Calculated properties

When monoclinic ordered Ta0.5Nb0.5As (space group No. 7) is calculated with r²SCAN, the mean distance from Nb to its 6 nearest neighbours is 2.623 Å and the mean distance from Ta to its 6 nearest neighbours is 2.621 Å.